{"compound": "Mn₃Al", "space_group": "Pmmm", "method": "DFT-r2SCAN", "nearest neighbours (Mn–Mn) [Å]": 2.61, "nearest neighbours (Mn–Al) [Å]": 2.65}
{"compound": "TiP₂S₈Cl₂", "space_group": "P2₁/c", "method": "r2SCAN+rVV10", "nearest neighbours (P–S) [Å]": 1.98, "nearest neighbours (S–S) [Å]": 2.05, "nearest neighbours (Ti–Cl) [Å]": 2.23}
{"compound": "InSn₂SbSe₅", "space_group": "Cmc2₁", "method": "r2SCAN+rVV10", "nearest neighbours (In–Se) [Å]": 2.54, "nearest neighbours (Sb–Se) [Å]": 2.72, "nearest neighbours (Sn–Se) [Å]": 2.81}
{"compound": "MnSeO3", "space_group": "P21/c", "method": "r2SCAN+U", "nearest neighbours (Se–O) [Å]": 1.68, "nearest neighbours (Mn–O) [Å]": 2.10}
{"compound": "LaGaSi", "space_group": "P6₃/mmc", "method": "DFT-r2SCAN", "nearest neighbours (Ga–Si) [Å]": 2.41, "nearest neighbours (La–Ga) [Å]": 3.24, "nearest neighbours (La–Si) [Å]": 3.25}
{"compound": "CsAg₂(SeO₃)₂", "space_group": "P-1", "method": "DFT-r2SCAN", "nearest neighbours (Se–O) [Å]": 1.66, "nearest neighbours (Ag–O) [Å]": 2.25, "nearest neighbours (Cs–O) [Å]": 2.83}
{"compound": "ZnGa2AlAs4", "space_group": "I-42m", "method": "DFT-r2SCAN", "nearest neighbours (Zn–As) [Å]": 2.44, "nearest neighbours (Al–As) [Å]": 2.45, "nearest neighbours (Ga–As) [Å]": 2.45}
{"compound": "Rb2Zn(CO3)2", "space_group": "C2/m", "method": "DFT-r2SCAN", "nearest neighbours (C–O) [Å]": 1.25, "nearest neighbours (Zn–O) [Å]": 1.99, "nearest neighbours (Rb–O) [Å]": 2.87}
{"compound": "Rb3Sr2PaSe6", "space_group": "C2/m", "method": "r2SCAN+rVV10", "nearest neighbours (Pa–Se) [Å]": 2.81, "nearest neighbours (Sr–Se) [Å]": 3.10, "nearest neighbours (Rb–Se) [Å]": 3.38}
{"compound": "VWCr₂", "space_group": "F-43m", "method": "DFT-r2SCAN", "nearest neighbours (V–Cr) [Å]": 2.59, "nearest neighbours (W–Cr) [Å]": 2.59}
{"compound": "Cr₂UVO₈", "space_group": "Cmmm", "method": "r2SCAN+U", "nearest neighbours (V–O) [Å]": 1.90, "nearest neighbours (Cr–O) [Å]": 1.97, "nearest neighbours (U–O) [Å]": 2.03}
{"compound": "Ba₂Pt₆InAs", "space_group": "R-3m", "method": "DFT-r2SCAN", "nearest neighbours (Pt–As) [Å]": 2.45, "nearest neighbours (Pt–In) [Å]": 2.67, "nearest neighbours (Ba–Pt) [Å]": 3.31}
{"compound": "Ta₃W", "space_group": "P4/mmm", "method": "DFT-r2SCAN", "nearest neighbours (Ta–Ta) [Å]": 2.83, "nearest neighbours (Ta–W) [Å]": 2.83}
{"compound": "Ca₆Si₆O₁₇(OH)₂", "space_group": "P-1", "method": "DFT-r2SCAN", "nearest neighbours (H–O) [Å]": 0.96, "nearest neighbours (Si–O) [Å]": 1.59, "nearest neighbours (Ca–O) [Å]": 2.32}
{"compound": "CoNiGa3", "space_group": "Imma", "method": "DFT-r2SCAN", "nearest neighbours (Co–Ga) [Å]": 2.36, "nearest neighbours (Ni–Ga) [Å]": 2.41}
{"compound": "La₁₀Ga₃As₃", "space_group": "P-62m", "method": "DFT-r2SCAN", "nearest neighbours (La–As) [Å]": 3.05, "nearest neighbours (La–Ga) [Å]": 3.11, "nearest neighbours (La–La) [Å]": 3.17}
{"compound": "Y₂S₃ (yttrium sesquisulfide)", "space_group": "P2₁/m", "method": "DFT-r2SCAN", "nearest neighbours (Y–S) [Å]": 2.66}
{"compound": "Ce₂AmO₆", "space_group": "P-3m1", "method": "DFT-r2SCAN", "nearest neighbours (Am–O) [Å]": 2.33, "nearest neighbours (Ce–O) [Å]": 2.34}
{"compound": "Hf₂NbTe", "space_group": "P4/mmm", "method": "DFT-r2SCAN", "nearest neighbours (Hf–Nb) [Å]": 2.99, "nearest neighbours (Hf–Te) [Å]": 3.05}
{"compound": "TiNbNi2", "space_group": "P4/mmm", "method": "DFT-r2SCAN", "nearest neighbours (Ti–Ni) [Å]": 2.49, "nearest neighbours (Nb–Ni) [Å]": 2.76}
{"compound": "La₂ScAg", "space_group": "P4mm", "method": "DFT-r2SCAN", "nearest neighbours (Sc–Ag) [Å]": 2.93, "nearest neighbours (La–Ag) [Å]": 3.37, "nearest neighbours (La–Sc) [Å]": 3.52}
{"compound": "NaCa₆TiSi₄O₁₆(O₂)", "space_group": "P-1", "method": "DFT-r2SCAN", "nearest neighbours (O–O) [Å]": 1.34, "nearest neighbours (Si–O) [Å]": 1.60, "nearest neighbours (Ti–O) [Å]": 1.89, "nearest neighbours (Ca–O) [Å]": 2.22, "nearest neighbours (Na–O) [Å]": 2.31}
{"compound": "Ti3P-type La₃Ge", "space_group": "P4₂/n", "method": "DFT-r2SCAN", "nearest neighbours (La–Ge) [Å]": 3.20}
{"compound": "InGe₂TaO₈", "space_group": "I-4m2", "method": "DFT-r2SCAN", "nearest neighbours (Ge–O) [Å]": 1.74, "nearest neighbours (Ta–O) [Å]": 2.03, "nearest neighbours (In–O) [Å]": 2.13}
{"compound": "NbCoRhPt", "space_group": "Pmmm", "method": "DFT-r2SCAN", "nearest neighbours (Co–Pt) [Å]": 2.69, "nearest neighbours (Nb–Rh) [Å]": 2.69}
{"compound": "VMoIr6", "space_group": "P-6m2", "method": "DFT-r2SCAN", "nearest neighbours (Mo–Ir) [Å]": 2.69, "nearest neighbours (V–Ir) [Å]": 2.69}
{"compound": "Sc₅RuPt₄", "space_group": "P4/mmm", "method": "DFT-r2SCAN", "nearest neighbours (Sc–Ru) [Å]": 2.77, "nearest neighbours (Sc–Pt) [Å]": 2.82}
{"compound": "Re₃N", "space_group": "P-6m2", "method": "DFT-r2SCAN", "nearest neighbours (Re–N) [Å]": 2.15, "nearest neighbours (Re–Re) [Å]": 2.69}
{"compound": "C6H6N6O3", "space_group": "P21/m", "method": "r2SCAN+rVV10", "nearest neighbours (C–H) [Å]": 1.09, "nearest neighbours (O–N) [Å]": 1.24, "nearest neighbours (N–N) [Å]": 1.28, "nearest neighbours (C–N) [Å]": 1.30}
{"compound": "Na₂Tl₃Br₅", "space_group": "C2/m", "method": "r2SCAN+rVV10", "nearest neighbours (Na–Br) [Å]": 2.94, "nearest neighbours (Tl–Br) [Å]": 3.22}
{"compound": "Tl2CaIrO6", "space_group": "P21/c", "method": "DFT-r2SCAN", "nearest neighbours (Ir–O) [Å]": 1.95, "nearest neighbours (Ca–O) [Å]": 2.24, "nearest neighbours (Tl–O) [Å]": 2.30}
{"compound": "FeNiSi₂", "space_group": "Cm", "method": "DFT-r2SCAN", "nearest neighbours (Ni–Si) [Å]": 2.31, "nearest neighbours (Fe–Si) [Å]": 2.32}